Simulation summary

| compound | symmetry | functional | result |
|---|---|---|---|
| Mn2Ni4GaAl | P4/mmm | r2SCAN meta-GGA | average Bader volume of Mn 10.8 Å3; average Bader volume of Ni 13.9 Å3; average Bader volume of Ga 12.4 Å3; average Bader volume of Al 6.3 Å3 |
| TaFeRuGe | F-43m | r2SCAN meta-GGA | average Bader volume of Ta 13.2 Å3; average Bader volume of Fe 11.8 Å3; average Bader volume of Ru 16.8 Å3; average Bader volume of Ge 14.4 Å3 |
| NaTlPuCl6 | P-31c | r2SCAN+U | average Bader volume of Na 9.3 Å3; average Bader volume of Tl 33.9 Å3; average Bader volume of Pu 18.1 Å3; average Bader volume of Cl 36.2 Å3 |
| La3Au4Al7 | C2/m | r2SCAN meta-GGA | average Bader volume of La 21.6 Å3; average Bader volume of Au 32.5 Å3; average Bader volume of Al 13.6 Å3 |
| NaMg3(HPO4)2(PO4) | C2/c | r2SCAN meta-GGA | average Bader volume of Na 8.3 Å3; average Bader volume of Mg 4.7 Å3; average Bader volume of H 1.2 Å3; average Bader volume of P 2.7 Å3; average Bader volume of O 14.8 Å3 |
| Tb2Pd2Pb | P4/mbm | r2SCAN meta-GGA | average Bader volume of Tb 17.2 Å3; average Bader volume of Pd 23.7 Å3; average Bader volume of Pb 30.2 Å3 |
| BiAlO3 | R-3 | r2SCAN+rVV10 | average Bader volume of Bi 24.7 Å3; average Bader volume of Al 3.1 Å3; average Bader volume of O 14.0 Å3 |
| Ba3Ge4Si2 | C2/m | r2SCAN meta-GGA | average Bader volume of Ba 28.7 Å3; average Bader volume of Ge 29.3 Å3; average Bader volume of Si 25.1 Å3 |